Simulation summary

1. Ce₂N₆NbW (P2₁/c, monoclinic): DFT-r2SCAN resistivity times mean free path along worst axis 26.9 ×10⁻¹⁶ Ω m²
2. Nb2Ni2Al (Cmmm): DFT-r2SCAN quadrupole coupling size (Ni) 9.50 MHz, highest NQR line (Ni) 4.95 MHz, field gradient Vzz (Al) 1.68 ×10²¹ V/m², field gradient's asymmetry (Al) 0.50, quadrupole coupling size (Al) 5.95 MHz, highest NQR line (Al) 1.71 MHz
3. P42/mnm MgF2(100) on Fm-3m PbS(100), fit 2: r2SCAN+rVV10 work of separation 0.232 J/m², shortest distance across 2.89 Å, interface dipole 0.230 eV
4. Ag₂BaS₂Se₂Sn (C2, monoclinic): HSE06 with spin–orbit coupling undoped Seebeck coefficient (best conducting, 600 K) -287 μV/K, undoped Seebeck coefficient (best conducting, 900 K) -179 μV/K, undoped Seebeck coefficient (second, 600 K) 60 μV/K, undoped Seebeck coefficient (second, 900 K) 97 μV/K, undoped Seebeck coefficient (third, 600 K) -259 μV/K, undoped Seebeck coefficient (third, 900 K) -167 μV/K
5. CrP₄ (C2/c, monoclinic): DFT-r2SCAN magnetisation 0.071 T, spin polarisation at Fermi level -66 %
6. Al₂MgSe₄ (I-42m, tetragonal), +1.5% biaxial strain parallel to (001): DFT-HSE06 computed band gap 3.00 eV
7. Nb5PdAu4 (P4/mmm): DFT-r2SCAN bulk modulus 194 GPa
8. AuCu₂Sn₂ (P3m1, trigonal), under 3 GPa: revTPSS density of states within about 0.2 eV of the Fermi level 0.378 states/eV per atom
9. In₂MgTe₄ (R-3m, rhombohedral): HSE06+D3 computed least direct gap 1.14 eV, density 5.62 g/cm³, energy above competing phases 5 meV/atom; vs expt.: In2MgTe4 (β-Cu2HgI4 type, I-42m): density = 5.39 g/cm³
10. Hg₂Pb₂S₃Te (Pmmm, orthorhombic): SevenNet-l3i5 (machine-learned potential) (remark: without LO-TO splitting) highest zone-center phonon 234 cm⁻¹
11. C14H42CdN4O16 (C2): DFT-HSE06 computed least direct gap 6.39 eV, computed band gap with spin-orbit coupling 6.22 eV
12. tetragonal Nd₂O₂Te(103) on tetragonal BaTiO₃(210): r2SCAN+rVV10 work of separation 1.79 J/m², shortest distance across 1.95 Å, interface dipole 0.267 eV
13. Ca2YTcO6 (P21/c): DFT-HSE06 computed least direct gap 1.49 eV
14. AgPdSe₄ (P2/c, monoclinic): DFT-r2SCAN field gradient Vzz (Ag) -6.38 ×10²¹ V/m², field gradient's asymmetry (Ag) 0.25
15. spinel CdMn₂O₄: DFT-HSE06 computed band gap 2.87 eV
16. B2 AlIr, platinum-for-iridium substitution (PtIr), 1 of 16 replaced: DFT-r2SCAN density of states within about 0.4 eV of the Fermi level 0.387 states/eV per atom
17. (11-20) AuCaP surface (P6₃/mmc, hexagonal), film 4.2 angstroms in thickness: mBEEF surface electron affinity 3.37 eV
18. C9H24Al2N2 (P2/c): r2SCAN+rVV10 shifted to the HSE06 gap refractive index at 589 nm (at 7° from a) 1.61, refractive index at 589 nm (nearly perpendicular to the ab plane) 1.62, refractive index at 589 nm (along b) 1.62
19. (100) Al₂FeNiRh₄ surface (P4/mmm, tetragonal), FeRh₂Al-terminated, with NiRh₂Al beneath and, on the other side, NiRh₂Al-terminated, with FeRh₂Al beneath: DFT-r2SCAN mean surface energy 2.22 J/m², mean tensile surface stress averaged over directions 3.2 N/m
20. CoInTi (P-62m, hexagonal): DFT-r2SCAN site moments (Ti) -0.08 μB
21. O₂Pb (C2/m, monoclinic), under 3 GPa: SevenNet-0 (machine-learned potential) lowest optical phonon at the zone centre (negative if imaginary) 65.74 cm⁻¹
22. spinel CoFe₂O₄ (Fd-3m, cubic), neutral cobalt vacancy (VCo), Co-rich growth conditions: r2SCAN+U change of net moment 1 μB
23. Ba3NiRuSbO9 (P-3m1): r2SCAN+U elastic constant (C11) 209 GPa, elastic constant (C12) 78.9 GPa, elastic constant (C13) 68.8 GPa, elastic constant (C33) 235 GPa, elastic constant (C44) 45.2 GPa, elastic constant (C14) -1.2 GPa
24. CaPPt₃ (P4mm, tetragonal): DFT-r2SCAN field gradient Vzz (Ca) 1.39 ×10²¹ V/m², field gradient's asymmetry (Ca) 0.00, quadrupole coupling size (Ca) 1.37 MHz, highest NQR line (Ca) 0.294 MHz, field gradient Vzz (P) -2.29 ×10²¹ V/m², field gradient's asymmetry (P) 0.00